{"compound": "BaGa2SiS6", "space_group": "P1, No. 1", "method": "r²SCAN with independent particles and HSE06's gap, at long wavelengths", "independent-particle birefringence Δn in the long-wavelength limit": 0.042, "static refractive index in the independent-particle approximation": 2.27}